Ag2GaSbSe4 (space group I-4, No. 82)
functional: HSE
ε_∞: 8.43
optical index n: 2.90
optical anisotropy Δn: 0.065
reflectivity below the band gap: 0.238
electronic dipole polarizability: 37.3 Å³ per formula unit

Br2I4In2Ti (space group C2/m, No. 12), using the In2ZrBr2I4 cell parameters
functional: r²SCAN
remark: doubtful
directionally averaged hole effective mass (harmonic mean): 0.770 m_e

SrAcGaO4 (space group I4mm)
functional: SevenNet-0+D3(BJ) (machine-learned potential)
lowest zone-center optical phonon frequency (negative if imaginary): 93.24 1/cm

Ge3La2O2Y4 (space group I4/mmm, No. 139)
functional: r²SCAN
magnetization: 0.058 T
spin polarisation at the Fermi level: 36 %

BMg3N3 (space group P4/mmm, No. 123)
functional: PET-OMAD-S (machine-learned potential)
lowest zone-center optical phonon frequency (negative if imaginary): 160.2 1/cm
average lattice thermal conductivity at 300 K: 15.66 W/m·K
basal-plane (⊥ c) lattice thermal conductivity at T = 300 K: 17.39 W/m·K
phonon thermal conductivity along the c-axis at 300 K: 12.20 W/m·K
κ_l,avg (300 K, no isotope scattering): 16.31 W/m·K

Fe5Ir (space group Cmmm)
functional: PET-OMat-S (machine-learned potential)
cell volume per atom: 12.4 Å3/atom

O2Rb3Tl (space group Pmmn, No. 59)
functional: r²SCAN+rVV10
energy above the convex hull: 0.0 meV per atom
cohesive energy of the solid: 2.90 eV per atom
density: 5.06 g/cm^3
formation energy per atom including spin-orbit coupling: -1.137 eV per atom

ScSbO4 (space group P21/c)
functional: GW (G0W0@HSE06)
computed lowest direct bandgap: 4.902 eV

AuIr5Sc6 (space group Cmmm, No. 65)
functional: r²SCAN
formation energy from the elements: -1.05 eV per atom

Al2NbRu3 (space group P4/mmm, No. 123), gallium on the aluminum site (Ga(Al)), sublattice concentration 1/8
functional: GGA-PBEsol
substitution energy: 0.60 eV

CaNiP2Rh (space group I-4m2, No. 119)
functional: r²SCAN
ρλ along the worst axis: 26.3 ×10⁻¹⁶ Ω m²

Br8MgNa3Rb3 (space group R-3m, No. 166)
functional: r²SCAN+rVV10
average partial charge on rubidium by Bader partitioning: 0.83 e
average partial charge on sodium by Bader partitioning: 0.88 e
average partial charge on magnesium by Bader partitioning: 1.72 e
average partial charge on bromine by Bader partitioning: -0.86 e

Zr6IrP2 (space group P-62m)
functional: r²SCAN
ratio of absorption cross-section to particle volume for a small sphere suspended in water at wavelengths of 400 to 700 nm: 15 μm²/μm³
ratio of absorption cross-section to particle volume for a small sphere suspended in water at wavelengths of 700 to 1350 nm: 4.0 μm²/μm³

AlF8InMg2 (space group C2/m, No. 12)
functional: r²SCAN
hole effective mass at 13° from [10−1]: 1.4 m_e
hole effective mass along b: 2.0 m_e
hole effective mass at 7° from [101]: 3.0 m_e

Cu2PtZn8 (space group Imm2, No. 44)
functional: r²SCAN
ρλ along the worst axis: 15.6 ×10⁻¹⁶ Ω m²

amorphous W70N30
functional: r²SCAN
remark: a learned potential made the glass
Kubo–Greenwood electrical resistivity at 300 K: 201 μΩ·cm